DFT results

* Y2O2(SO4) (C2/c): PBEsol, at the ground state's structure estimated depth of Ce³⁺'s 5d level below the conduction band 0.64 eV